DFT results

IrPt, (001)-oriented film, about 8 Å thick | TM | work function φ: 5.66 eV
AlTi2O5 in Cmcm, (110) surface | r2SCAN meta-GGA | work function φ: 3.65 eV
Sc3AuO in Imma, (110) surface plane | r2SCAN+rVV10 | work function φ: 4.17 eV
ScZr2Au6 in C2/m, (100) surface plane, 6.5 Å film | DFT (PBEsol) | work function φ: 3.75 eV
BaPd2Sb2 in I4/mmm, (101) surface plane, outermost layer half a plane of Ba, subsurface Pd | r2SCAN+rVV10 | work function φ: 2.63 eV
strontium nitride hydride (Sr2NH) in R-3m, (10-10) surface plane, 6.5 Å film | TASK | work function φ: 1.66 eV
Ag4Cu in I4/m, (100) surface plane, 9.5 Å film | r2SCAN meta-GGA | work function φ: 4.03 eV
Hf2Zr2C3 in C2/m, (100) surface, ending in C over HfZr | r2SCAN meta-GGA | work function φ: 5.45 eV